Computed values

crystal; space group; method; result
rhombohedral Ru-Mo compound RuMo; R-3m; DFT (r2SCAN); conventional cell volume (hexagonal axes, 6 atoms) 87.53 Å³
hexagonal tantalum tungsten selenide TaWSe4; P-6m2; PBE+D3(BJ); conventional cell volume (Z = 1) 123.6 Å³
monoclinic Cu2MnP2O7; C2/c; r2SCAN+U; "conventional cell volume 577.0 Å³; number of atoms in the cell 48; volume per atom 12.02 Å³"
trigonal ZrMoSe3Te; P3m1; r2SCAN+rVV10; "conventional cell volume 144.2 Å³; number of formula units Z 1"
cubic Ta-Ni-In compound TaNi2In; Fm-3m; hybrid DFT (HSE06); "conventional cell volume 229.3 Å³; number of atoms in the cell 16; volume per atom 14.33 Å³"
Ca2HfZrP4; P2/m; DFT-PBEsol; "conventional cell volume 162.4 Å³; number of formula units Z 1; volume per atom 20.30 Å³"
rhombohedral indium gallium sulfide InGaS3; R3c; revPBE; "conventional cell volume (hexagonal axes, Z = 6) 647.7 Å³; volume per atom 21.59 Å³"
orthorhombic SiGeCl4; Pmn21; rVV10; "conventional cell volume 336.9 Å³; number of formula units Z 2"
monoclinic VZrS3Se; Cm; optPBE-vdW; "conventional cell volume 260.4 Å³; number of atoms in the cell 12"
cubic vanadium nickel silicide V6NiSi; Pm-3; DFT-PBEsol; "conventional cell volume 99.41 Å³; number of formula units Z 1"
Zr3Cd3Cu2; P-62m; DFT-PBEsol; "conventional cell volume 148.4 Å³; number of formula units Z 1; volume per atom 18.55 Å³"
cubic Ca-Pd-Au compound Ca2PdAu; Fm-3m; OFR2; conventional cell volume (Z = 4) 351.6 Å³
Ti3NbC4; Pm-3m; PET-OMAD-S (machine-learned potential); "conventional cell volume 81.50 Å³; number of atoms in the cell 8"
rhombohedral magnesium titanium oxide MgTiO3; R3m; MACE-MPA-0 (machine-learned potential); "conventional cell volume (hexagonal axes) 182.1 Å³; number of atoms in the cell 15"
orthorhombic potassium silver titanium oxide K3AgTi2O6; Amm2; DFT (r2SCAN); conventional cell volume (Z = 2) 366.0 Å³
orthorhombic Hf3GeO8; Immm; optB88-vdW; conventional cell volume (24 atoms) 284.2 Å³
hexagonal Th-Fe-Co compound ThFe3Co2; P6/mmm; DFT (r2SCAN); "conventional cell volume 90.18 Å³; number of formula units Z 1"
delafossite CoPdO2; -; RPBE; conventional cell volume (hexagonal axes, Z = 3) 130.2 Å³
monoclinic niobium molybdenum platinum germanide NbMo2Pt2Ge6; Cm; DFT (r2SCAN); "conventional cell volume 349.9 Å³; number of atoms in the cell 22"
orthorhombic cadmium zinc oxide Cd2Zn3O5; Cmc21; DFT (r2SCAN); "conventional cell volume 508.8 Å³; number of formula units Z 4"
orthorhombic Sr-Rh-Ga compound Sr3Rh2Ga2; Pbcm; DFT (r2SCAN); "conventional cell volume (Z = 4) 697.5 Å³; volume per atom 24.91 Å³"
ScTlB; R-3m; DFT (r2SCAN); "conventional cell volume (hexagonal axes) 305.3 Å³; number of atoms in the cell 18"
monoclinic YScInGaN4; Pm; PET-MAD-S 1.6 (machine-learned potential); "conventional cell volume 119.1 Å³; number of atoms in the cell 8; volume per atom 14.88 Å³"
In3GaAs4; P-43m; DFT-PBE; "conventional cell volume 224.9 Å³; number of formula units Z 1"